1. Cs2PaUS6 (Fm-3m): hybrid DFT (HSE06) calculated smallest valence-to-conduction band separation at the same k-point 1.60 eV
2. CaMg2Bi2 (P-3m1): hybrid DFT (HSE06) calculated smallest valence-to-conduction band separation at the same k-point 1.13 eV